First-principles data

Q: What does r2SCAN give for interstitial bromine diffusion in GaSb (q=-1) (remark: In r2SCAN, at the highest saddle, a mostly filled level lies 0.26 eV above the host's conduction edge, so with that method's gap the defect may not hold this charge there; not checked against measurements)?
A: The migration barrier (in all three dimensions) is 0.86 eV.